Computed values

Calculations on BaSn2O5 in Pbam with r2SCAN meta-GGA yield a volume of the conventional unit cell of 479.0 Å³ and a number of formula units Z of 4.